{"compound": "Rh3Ni", "space_group": "#221", "method": "MACE-MPA-0 (machine-learned potential)", "Hill-averaged Poisson ratio": 0.296, "longitudinal sound speed in the polycrystalline material [km s⁻¹]": 6.064, "transverse acoustic velocity vT in polycrystalline form [km s⁻¹]": 3.262, "elastic Debye temperature θD [K]": 454.6}
{"compound": "CsPCl6", "space_group": "#216", "method": "r2SCAN", "Hill-averaged Poisson ratio": 0.340, "longitudinal sound speed in the polycrystalline material [km s⁻¹]": 1.973, "transverse acoustic velocity vT in polycrystalline form [km s⁻¹]": 0.972, "elastic Debye temperature θD [K]": 100.9}